Calculated properties

formula	space group	functional	result
monoclinic Ba4Cu2AsP	P2/m, #10	DFT-PBEsol	volume of the conventional unit cell 281.7 Å³; number of formula units Z 1
cubic Ag	Im-3m, #229	rev-vdW-DF2	volume of the conventional unit cell (2 atoms) 35.36 Å³; volume per atom 17.68 Å³